DFT results

crystal	space group	functional	result
SnCu	Cmcm	r²SCAN	energy above hull 97 meV/atom; cohesive energy 3.48 eV/atom; states at Fermi level 0.31 per eV per atom; unenhanced Sommerfeld coefficient 1.46 mJ/(mol K²); density 8.31 g/cm³; formation energy with spin-orbit coupling 0.100 eV/atom
Mn6La2BaSi6	I4/mmm	r²SCAN	energy above hull 11 meV/atom; cohesive energy 4.37 eV/atom; states at Fermi level 0.38 per eV per atom; unenhanced Sommerfeld coefficient 13.7 mJ/(mol K²); density 5.18 g/cm³